| Formula | Space group | Functional | Result |
|---|---|---|---|
| C18H20N2S2 | P-1 | r2SCAN+rVV10 | average QTAIM charge of C 0.07 e; average QTAIM charge of H 0.05 e; average QTAIM charge of N -1.25 e; average QTAIM charge of S 0.05 e |
| ZrMoFe4 | F-43m | r2SCAN meta-GGA | N(EF) 0.80 per eV per atom |